Calculations on TaTlNa$_2$O$_4$ [I$\bar{4}$2m] with r2SCAN meta-GGA yield a m*$_{DOS}$ (electrons) of 1.7 m₀, a CB effective density of states at room temperature of 5.7e+19 per cm³, an energy difference between the first and second conduction bands of 1.27 eV, an effective mass of holes of 2.5 m₀, a valence band DOS mass of 7.9 m₀ and an effective density of states in the valence band at room temperature of 5.6e+20 per cm³. Calculations on Mn$_2$CrV$_3$P$_6$O$_{24}$ [P1] with r2SCAN+U yield a m*$_{DOS}$ (electrons) of 20 m₀, a CB effective density of states at room temperature of 2.2e+21 per cm³, a gap to the next-higher conduction band in the same spin channel of 0.02 eV, a valence band DOS mass of 14 m₀, an effective density of states in the valence band at room temperature of 1.3e+21 per cm³ and an energy offset ΔE to the next same-spin valence band of 0.22 eV. With r2SCAN meta-GGA, we obtain for caesium ozonide [P2$_1$/c] a m*$_{DOS}$ (electrons) of 12 m₀, a CB effective density of states at room temperature of 1.1e+21 per cm³, a gap to the next-higher conduction band in the same spin channel of 0.00 eV, an effective mass of holes of 20 m₀, a valence band DOS mass of 13 m₀ and an effective density of states in the valence band at room temperature of 1.2e+21 per cm³. Calculations on Cu2FeSnSe4 [I-42m] with r2SCAN meta-GGA yield a m*$_{DOS}$ (electrons) of 1.6 m₀, a CB effective density of states at room temperature of 5e+19 per cm³, a gap to the next-higher conduction band in the same spin channel of 0.18 eV, an effective mass of holes of 0.87 m₀, a valence band DOS mass of 1.4 m₀ and an effective density of states in the valence band at room temperature of 4.3e+19 per cm³. With r2SCAN+U, we obtain for Na2WF7 [C2/c] a m*$_{DOS}$ (electrons) of 22 m₀, a CB effective density of states at room temperature of 2.6e+21 per cm³, a gap to the next-higher conduction band in the same spin channel of 0.63 eV, a valence band DOS mass of 28 m₀ and an effective density of states in the valence band at room temperature of 3.7e+21 per cm³. With r2SCAN meta-GGA, we obtain for NbFeNaS$_3$ [P2$_1$/m] a m*$_{DOS}$ (electrons) of 1.8 m₀, a CB effective density of states at room temperature of 5.9e+19 per cm³, a gap to the next-higher conduction band in the same spin channel of 0.10 eV, an effective mass of holes of 1.4 m₀, a valence band DOS mass of 5.6 m₀ and an effective density of states in the valence band at room temperature of 3.4e+20 per cm³. Calculations on strontium metasilicate [P$\bar{1}$] with r2SCAN meta-GGA yield a m*$_{DOS}$ (electrons) of 0.49 m₀, a CB effective density of states at room temperature of 8.5e+18 per cm³, an energy difference between the first and second conduction bands of 1.20 eV, an effective mass of holes of 3.4 m₀, a valence band DOS mass of 7.1 m₀ and an effective density of states in the valence band at room temperature of 4.7e+20 per cm³. With r2SCAN+rVV10, we obtain for C$_{16}$H$_{26}$N$_2$O$_7$ [P1] a m*$_{DOS}$ (electrons) of 13 m₀, a CB effective density of states at room temperature of 1.2e+21 per cm³, an energy difference between the first and second conduction bands of 0.49 eV, a valence band DOS mass of 22 m₀, an effective density of states in the valence band at room temperature of 2.5e+21 per cm³ and an energy separation between the two highest valence bands of 0.31 eV. With r2SCAN meta-GGA, we obtain for Pu$_2$LaLi$_3$S$_6$ [C2/m] a m*$_{DOS}$ (electrons) of 17 m₀, a CB effective density of states at room temperature of 1.7e+21 per cm³, a gap to the next-higher conduction band in the same spin channel of 0.00 eV, a valence band DOS mass of 21 m₀, an effective density of states in the valence band at room temperature of 2.4e+21 per cm³ and an energy offset ΔE to the next same-spin valence band of 0.00 eV. With r2SCAN+rVV10, we obtain for UHICl [R3m] a m*$_{DOS}$ (electrons) of 3.2 m₀, a CB effective density of states at room temperature of 1.4e+20 per cm³, a gap to the next-higher conduction band in the same spin channel of 0.02 eV, an effective mass of holes of 29 m₀, a valence band DOS mass of 18 m₀ and an effective density of states in the valence band at room temperature of 1.9e+21 per cm³. Calculations on TiCa$_2$SiO$_6$ [Fm$\bar{3}$m] with r2SCAN meta-GGA yield a m*$_{DOS}$ (electrons) of 3.9 m₀, a CB effective density of states at room temperature of 1.9e+20 per cm³, an energy difference between the first and second conduction bands of 0.00 eV, an effective mass of holes of 1.7 m₀, a valence band DOS mass of 4.5 m₀ and an effective density of states in the valence band at room temperature of 2.4e+20 per cm³. Calculations on NaK$_2$Rb$_3$Br$_6$ [C2/m] with r2SCAN+rVV10 yield a m*$_{DOS}$ (electrons) of 0.38 m₀, a CB effective density of states at room temperature of 5.8e+18 per cm³, an energy difference between the first and second conduction bands of 1.93 eV, an effective mass of holes of 3.3 m₀, a valence band DOS mass of 4.9 m₀ and an effective density of states in the valence band at room temperature of 2.7e+20 per cm³. Calculations on C$_{16}$H$_{12}$Cl$_2$O$_2$S [P$\bar{1}$] with r2SCAN+rVV10 yield a m*$_{DOS}$ (electrons) of 8.1 m₀, a CB effective density of states at room temperature of 5.8e+20 per cm³, an energy difference between the first and second conduction bands of 0.01 eV, an effective mass of holes of 21 m₀, a valence band DOS mass of 11 m₀ and an effective density of states in the valence band at room temperature of 9.1e+20 per cm³. With r2SCAN meta-GGA, we obtain for TaScRa$_2$O$_6$ [Fm$\bar{3}$m] a m*$_{DOS}$ (electrons) of 3.3 m₀, a CB effective density of states at room temperature of 1.5e+20 per cm³, an energy difference between the first and second conduction bands of 0.00 eV, an effective mass of holes of 2.4 m₀, a valence band DOS mass of 11 m₀ and an effective density of states in the valence band at room temperature of 8.8e+20 per cm³. Calculations on CaZrO3 [Cmcm] with r2SCAN meta-GGA yield a m*$_{DOS}$ (electrons) of 0.83 m₀, a CB effective density of states at room temperature of 1.9e+19 per cm³, an energy difference between the first and second conduction bands of 0.23 eV, an effective mass of holes of 1.9 m₀, a valence band DOS mass of 4.1 m₀ and an effective density of states in the valence band at room temperature of 2.1e+20 per cm³. Calculations on RbCrSnO4 [Pm] with r2SCAN+U yield a m*$_{DOS}$ (electrons) of 0.49 m₀, a CB effective density of states at room temperature of 8.7e+18 per cm³, a gap to the next-higher conduction band in the same spin channel of 0.63 eV, an effective mass of holes of 7.1 m₀, a valence band DOS mass of 15 m₀ and an effective density of states in the valence band at room temperature of 1.5e+21 per cm³.